Computed values

Compound; Space group; Method; Result
Cs2Tl2Br3Cl3; #42; SevenNet-0 (machine-learned potential); "unit cell volume 1560 Å³; number of atoms in the cell 40"
Ta4GaAlC2; #187; r2SCAN; "unit cell volume 113.7 Å³; number of atoms in the cell 8; volume per atom 14.21 Å³"
Cs2RhF6; #164; SevenNet-0 (machine-learned potential); "unit cell volume 177.3 Å³; number of atoms in the cell 9"
In2PSb; #12; GAM; "unit cell volume 212.4 Å³; number of formula units Z 2"
Ta5Nb2; #139; SevenNet-l3i5 (machine-learned potential); unit cell volume (Z = 2) 256.9 Å³
Cd3CS; Pmmm; PBE; "unit cell volume (Z = 1) 103.5 Å³; volume per atom 20.70 Å³"
Na2TaNbO6; #5; SevenNet-l3i5 (machine-learned potential); "unit cell volume 281.6 Å³; number of formula units Z 2"
HfNbZnIn; #99; LDA; unit cell volume (4 atoms) 70.24 Å³
ordered Sn0.5Si0.5C; #115; r2SCAN+rVV10; unit cell volume (4 atoms) 51.52 Å³
TiSn7O16; #71; r2SCAN; "unit cell volume 571.2 Å³; number of formula units Z 2"
MgCdZnO3; #156; PBE+D3(BJ); "unit cell volume 65.79 Å³; number of atoms in the cell 6"
Al2B; #164; r2SCAN; "unit cell volume 75.36 Å³; number of formula units Z 2; volume per atom 12.56 Å³"
FeCo3Ni3; R3m; r2SCAN; "unit cell volume (hexagonal axes, Z = 3) 226.8 Å³; volume per atom 10.80 Å³"
PtPdSi2; #11; PET-OMat-S (machine-learned potential); "unit cell volume 121.7 Å³; number of formula units Z 2"
Ca2LaRh; #63; r2SCAN; "unit cell volume 511.0 Å³; number of atoms in the cell 16"
Ti5Rh6Al; #71; LDA; unit cell volume (24 atoms) 332.4 Å³
In5GaAl2P8; #42; PBEsol; unit cell volume (64 atoms) 1491 Å³
La6Al2O; #225; MACE-MPA-0 (machine-learned potential); "unit cell volume (Z = 4) 1020 Å³; volume per atom 28.33 Å³"
beta-Mg3As2; P-3m1; SevenNet-l3i5+D3(BJ) (machine-learned potential); "unit cell volume (5 atoms) 102.7 Å³; volume per atom 20.54 Å³"
Ga4SbAs3; #215; SCAN; "unit cell volume 194.2 Å³; number of formula units Z 1"
ordered Ge0.75Sn0.25O2; #12; PET-OMAD-S (machine-learned potential); "unit cell volume 241.7 Å³; number of atoms in the cell 24"
SrPb(OH)4; #3; r2SCAN+rVV10; unit cell volume (Z = 1) 120.3 Å³
Ti2Fe2RhCuAl2; P-4m2; PET-OMat-S (machine-learned potential); unit cell volume (Z = 1) 105.1 Å³
Ru4Ge3Pb; #146; PBE; unit cell volume (hexagonal axes, Z = 3) 387.2 Å³